DFT results

With HSE, we obtain for FeRhSrB₂ in No. 119 (remark: doubtful: a missing or small moment may come from starting with too little spin, or none) a cell volume (10 atoms) of 153.4 Å³.

With r²SCAN, we obtain for Ti6NbMo2Ni3 in Cmmm a cell volume of 355.6 Å³, a number of formula units Z of 2 and a volume per atom of 14.82 Å³.

With r²SCAN, we obtain for AlFe₈Sc₃ in No. 160 a cell volume (hexagonal axes, Z = 3) of 510.5 Å³ and a volume per atom of 14.18 Å³.

With GGA-PBE, we obtain for TiNbCSi in No. 123 a cell volume of 54.79 Å³ and a number of atoms in the cell of 4.